Simulation summary

According to r2SCAN+U, FrNi(CO3)2 [R-3] has a magnetic moment of 1.0 μB/formula unit. According to DFT-r2SCAN, Ti5CrRh4 [P4/mmm] has a total spin moment of 0.00 μB/formula unit.